Computed values

Compound & Space group & Case & Theory & Remark & Result \\
\hline
Al$_2$MgSiN$_4$ & #121 & Sc$_\text{Mg}$ center & r²SCAN with HSE06 band edges & further charges may be stable & (+/0) CTL above the VBM 4.05 eV; (+/0) CTL below the CBM 0.43 eV \\
SrPtSb2 & Cmcm & - & r²SCAN+rVV10 & - & absorption cross section per unit volume of a small sphere in water from 400 to 700 nm 19 μm²/μm³; absorption cross section per unit volume of a small sphere in water from 700 to 1350 nm 7.6 μm²/μm³ \\